Simulation summary

[DFT (r2SCAN)] ScTi2N2 (R-3m): net magnetisation = 0.00 μB per formula unit
[r²SCANh] NaBeP (P213): net magnetisation = 0.00 μB per formula unit
[hybrid DFT (HSE06)] high-temperature LaBO3: net magnetisation = 0.00 μB per formula unit
[revTPSS] In8Ge7O24(CO4) (P1): net magnetisation = 0.00 μB per formula unit